DFT results

Mg2Pt3O8 [P63mc] by r²SCAN → ρ_calc 8.57 g cm⁻³, formation energy with respect to competing phases 25 meV/atom, cohesion energy 4.67 eV atom⁻¹
a-Ge23Se39Si38 by r²SCAN+rVV10 (remark: a learned potential made the glass) → volumetric mass density 3.775 g cm⁻³, E 42.972 GPa, mean number of nearest neighbours 3.213, avg. bond length 2.381 Å, E_form -0.105 eV atom⁻¹
AuScS2 [R-3m] by r²SCAN → ρ_calc 5.59 g cm⁻³, formation energy with respect to competing phases 23 meV/atom, cohesion energy 4.71 eV atom⁻¹
Tb5Ge3C [P63/mcm] by r²SCAN → ρ_calc 8.31 g cm⁻³
Co3Ir [P63/mmc] by OFR2 → ρ_calc 13.48 g cm⁻³, electronic density of states at the Fermi level N(EF) 1.16 per eV per atom
a-HfO2-Y2O3-ZrO2-Al2O3 (33.1 mol% ZrO2, 18.5 mol% Y2O3 and 8.9 mol% Al2O3, balance HfO2) by r²SCAN+rVV10 (remark: a learned potential made the glass) → density d 6.41 g cm⁻³
Ca2NiPt3Sn4 [P-4m2] by r²SCAN → ρ_calc 9.13 g cm⁻³
Cu4AlP2 [P3m1] by r²SCAN+rVV10 → ρ_calc 5.50 g cm⁻³, formation energy with respect to competing phases 63 meV/atom, cohesion energy 4.11 eV atom⁻¹, electronic density of states at the Fermi level N(EF) 0.19 per eV per atom
BaAg2MnS4 [I222] by r²SCAN → ρ_calc 4.86 g cm⁻³
Hf3Sn [Cmcm], no spin by r²SCAN → ρ_calc 12.65 g cm⁻³, cohesion energy 5.84 eV atom⁻¹, electronic density of states at the Fermi level N(EF) 0.659 per eV per atom
YTa3O9 [P21/m] by r²SCAN → ρ_calc 8.01 g cm⁻³, formation energy with respect to competing phases 1 meV/atom, cohesion energy 7.43 eV atom⁻¹
a-Ge23Sb38Se39 by r²SCAN+rVV10 (remark: a learned potential made the glass) → volumetric mass density 5.275 g cm⁻³, E 25.3 GPa, mean number of nearest neighbours 2.90, avg. bond length 2.625 Å, E_form -0.0549 eV atom⁻¹
Mg3SnO5 [C2/m] by r²SCAN → ρ_calc 4.59 g cm⁻³, cohesion energy 5.04 eV atom⁻¹
MgAlSb [R-3] by r²SCAN+rVV10 → ρ_calc 3.56 g cm⁻³, formation energy with respect to competing phases 213 meV/atom, cohesion energy 2.90 eV atom⁻¹, electronic density of states at the Fermi level N(EF) 0.29 per eV per atom
AlTiO3 [Cc] by r²SCAN+U → ρ_calc 4.24 g cm⁻³, formation energy with respect to competing phases 55 meV/atom
SrCuB3As [I4/mmm] by r²SCAN → ρ_calc 5.24 g cm⁻³, formation energy with respect to competing phases 32 meV/atom, cohesion energy 5.06 eV atom⁻¹, electronic density of states at the Fermi level N(EF) 0.12 per eV per atom
ordered V2Se0.75S0.25 [I4mm] by r²SCAN+D3(BJ) → ρ_calc 6.169 g cm⁻³, mean nearest-neighbour (NN) spacing 2.484 Å, lattice parameter a 4.398 Å, lattice parameter c 18.83 Å, average distance between Se and its 5 nearest neighbours 2.527 Å, average distance between S and its 5 nearest neighbours 2.390 Å
a-HfO2-ZrO2-Y2O3-TiO2 (20.1 mol% ZrO2, 5.8 mol% Y2O3 and 5.3 mol% TiO2, balance HfO2) by r²SCAN+rVV10 (remark: a learned potential made the glass) → density d 8.04 g cm⁻³
a-SiO2-Y2O3-Sc2O3 (17.3 mol% Y2O3 and 16 mol% Sc2O3, balance SiO2) by a learned potential → volumetric mass density 3.447 g cm⁻³, atomic number density 75.169 atoms/nm³, average coordination number of the cations 5.122
Al18Ni54Pt28 amorphous alloy by r²SCAN (remark: a learned potential made the glass; some cells are partly ordered) → density d 12.0 g cm⁻³
ordered Ga0.75Al0.25Sb [I-42m] by r²SCAN+rVV10 → ρ_calc 5.24 g cm⁻³, formation energy with respect to competing phases 2 meV/atom, cohesion energy 3.21 eV atom⁻¹
Li5W7Si4N18 [P3m1] by r²SCAN → ρ_calc 8.24 g cm⁻³, formation energy with respect to competing phases 64 meV/atom, cohesion energy 5.83 eV atom⁻¹, electronic density of states at the Fermi level N(EF) 0.25 per eV per atom
Ba4SrO4 [I4/m] by r²SCAN → ρ_calc 5.43 g cm⁻³, formation energy with respect to competing phases 111 meV/atom, cohesion energy 4.76 eV atom⁻¹, electronic density of states at the Fermi level N(EF) 0.31 per eV per atom
Ag2TaSbO6 [Pbca] by r²SCAN+rVV10 → ρ_calc 8.05 g cm⁻³, cohesion energy 5.16 eV atom⁻¹